First-principles data

Compound; Space group; Theory; Remark; Result
FeAl2; #62; r²SCAN; -; "log moment slope with log volume 2.38; hydrostatic bulk modulus 114 GPa"
MnMoO3(SeO3)·H2O; P-1; r2SCAN+U; -; "log moment slope with log volume 0.03; hydrostatic bulk modulus 46.2 GPa"
Pa2C2S; C2/c; r²SCAN; -; "log moment slope with log volume 5.48; hydrostatic bulk modulus 117 GPa"
CoRhPd; #63; r²SCAN; -; "log moment slope with log volume 0.49; hydrostatic bulk modulus 205 GPa"
La2NiPdN; P4/mmm; r²SCAN; -; "log moment slope with log volume 3.20; hydrostatic bulk modulus 102 GPa"
Co3PdAl4; #123; r²SCAN; -; "log moment slope with log volume 2.38; hydrostatic bulk modulus 174 GPa"
TaVPd6; #123; r²SCAN; -; "log moment slope with log volume 0.67; hydrostatic bulk modulus 195 GPa"
La4Mn3Sb8; I-42m; r2SCAN+rVV10; -; "log moment slope with log volume 0.29; hydrostatic bulk modulus 57.7 GPa"
TiCoSi; #62; r²SCAN; -; "log moment slope with log volume 2.99; hydrostatic bulk modulus 184 GPa"
BaLa2Ni9; #166; r²SCAN; -; "log moment slope with log volume 2.64; hydrostatic bulk modulus 111 GPa"
Mn3ZnCN; #164; r²SCAN; -; "log moment slope with log volume 0.85; hydrostatic bulk modulus 139 GPa"
ZrMnGe; Pnma; r²SCAN; -; "log moment slope with log volume 0.84; hydrostatic bulk modulus 120 GPa"
Sc2FeGe2; #55; r²SCAN; -; "log moment slope with log volume 1.23; hydrostatic bulk modulus 98.2 GPa"
CuNi3O6; #65; r2SCAN+U; -; "log moment slope with log volume 2.44; hydrostatic bulk modulus 147 GPa"
Y2FeIr2; #71; r²SCAN; -; "log moment slope with log volume 0.51; hydrostatic bulk modulus 133 GPa"
CuMn2O6; #162; r2SCAN+U; -; "log moment slope with log volume 0.74; hydrostatic bulk modulus 177 GPa"
La2MnRh3P4; P-4m2; r²SCAN; -; "log moment slope with log volume 0.70; hydrostatic bulk modulus 135 GPa"
Ba2TiRuO6; #225; r²SCAN; -; "log moment slope with log volume 0.27; hydrostatic bulk modulus 183 GPa"
Ba4AsO; #8; r2SCAN+rVV10; -; "log moment slope with log volume -0.17; hydrostatic bulk modulus 12.5 GPa"
Y4CoZn3; #123; r²SCAN; -; "log moment slope with log volume 0.92; hydrostatic bulk modulus 66.9 GPa"
Ni5Ga2Sb; #139; r²SCAN; -; "log moment slope with log volume 4.97; hydrostatic bulk modulus 177 GPa"
Gd3Ru2Ge3; #63; r²SCAN; -; "log moment slope with log volume -0.02; hydrostatic bulk modulus 100 GPa"
Tb4Co2C3; P2/m; r²SCAN; 4f moments left out; "log moment slope with log volume 1.18; hydrostatic bulk modulus 94.1 GPa"
BaNdCo2O5; #123; r2SCAN+U; 4f moments left out; log moment slope with log volume 0.43